crystal; symmetry; method; result
Sc2RuSi2; P4/mbm; DFT (r2SCAN); ρ × λ (worst axis) 28.0 ×10⁻¹⁶ Ω m²
Y2PdCu3Ge4; P-4m2; DFT (r2SCAN); ρ × λ (worst axis) 20.3 ×10⁻¹⁶ Ω m²
MgPt6In; P4/mmm; DFT (r2SCAN); ρ × λ (worst axis) 9.28 ×10⁻¹⁶ Ω m²
Y6As2TeS3; C2/m; DFT (r2SCAN); ρ × λ (worst axis) 34.3 ×10⁻¹⁶ Ω m²
Cu8Au4Ge; Pmm2; DFT (r2SCAN); ρ × λ (worst axis) 14.1 ×10⁻¹⁶ Ω m²
PdAu2Zn; P4/mmm; DFT (r2SCAN); ρ × λ (worst axis) 30.6 ×10⁻¹⁶ Ω m²
SrMg9Ir2; I41/amd; DFT (r2SCAN); ρ × λ (worst axis) 27.7 ×10⁻¹⁶ Ω m²
Sr8AgZn2; Cm; DFT (r2SCAN); "ρ × λ (worst axis) 63.5 ×10⁻¹⁶ Ω m²; transport spin polarization Pt 7 %"
LaPd2Ge2; I4/mmm; DFT (r2SCAN); ρ × λ (worst axis) 15.3 ×10⁻¹⁶ Ω m²
ScFe2P2; I4/mmm; DFT (r2SCAN); ρ × λ (worst axis) 17.8 ×10⁻¹⁶ Ω m²
CoNi2; I41/amd; DFT (r2SCAN); "ρ × λ (worst axis) 9.49 ×10⁻¹⁶ Ω m²; transport spin polarization Pt 65 %"
Hf3Al4C6; R-3m; DFT (r2SCAN); ρ × λ (worst axis) 296 ×10⁻¹⁶ Ω m²
ThFe2Si2; I4/mmm; DFT (r2SCAN); ρ × λ (worst axis) 30.2 ×10⁻¹⁶ Ω m²
LaY3In4; Pmma; DFT (r2SCAN); "ρ × λ (worst axis) 36.9 ×10⁻¹⁶ Ω m²; transport spin polarization Pt -7 %"
RhPdZnSn; I-4m2; DFT (r2SCAN); ρ × λ (worst axis) 14.3 ×10⁻¹⁶ Ω m²
Cu14AuZn; Amm2; DFT (r2SCAN); ρ × λ (worst axis) 11.4 ×10⁻¹⁶ Ω m²
Au8Zn2Si; Cm; DFT (r2SCAN); ρ × λ (worst axis) 24.0 ×10⁻¹⁶ Ω m²
HfTaV2Ge2; P4mm; DFT (r2SCAN); ρ × λ (worst axis) 29.7 ×10⁻¹⁶ Ω m²
DyIr2Si2; I4/mmm; DFT (r2SCAN); ρ × λ (worst axis) 20.5 ×10⁻¹⁶ Ω m²
NiIr2Ge3; R-3c; DFT (r2SCAN); ρ × λ (worst axis) 16.6 ×10⁻¹⁶ Ω m²
Y3VPt12; P4/mmm; DFT (r2SCAN); "ρ × λ (worst axis) 29.5 ×10⁻¹⁶ Ω m²; transport spin polarization Pt -5 %"
Pd2Au5Al; Pbam; DFT (r2SCAN); ρ × λ (worst axis) 18.9 ×10⁻¹⁶ Ω m²
Hf3RhSi3; Cmcm; DFT (r2SCAN); ρ × λ (worst axis) 49.4 ×10⁻¹⁶ Ω m²
VCr3Pt12; P4/mmm; DFT (r2SCAN); "ρ × λ (worst axis) 11.9 ×10⁻¹⁶ Ω m²; transport spin polarization Pt 14 %"
Pd3SbO8; R-3m; DFT (r2SCAN); "ρ × λ (worst axis) 64.6 ×10⁻¹⁶ Ω m²; transport spin polarization Pt 48 %"
LaMnRhSi2; I-4m2; DFT (r2SCAN); ρ × λ (worst axis) 36.4 ×10⁻¹⁶ Ω m²
Rh8Pt2Al; C2/m; DFT (r2SCAN); ρ × λ (worst axis) 12.9 ×10⁻¹⁶ Ω m²
Hf2Cu7; C2/m; DFT (r2SCAN); ρ × λ (worst axis) 19.0 ×10⁻¹⁶ Ω m²
Ti4GeSi3; P21/m; DFT (r2SCAN); ρ × λ (worst axis) 37.8 ×10⁻¹⁶ Ω m²
RuBrCl2; Ama2; r2SCAN+rVV10; "ρ × λ (worst axis) 115 ×10⁻¹⁶ Ω m²; transport spin polarization Pt -13 %"
Zr3Mn2Au; P4/mmm; DFT (r2SCAN); "ρ × λ (worst axis) 15.0 ×10⁻¹⁶ Ω m²; transport spin polarization Pt 30 %"
VWIr3; P-1; DFT (r2SCAN); ρ × λ (worst axis) 16.8 ×10⁻¹⁶ Ω m²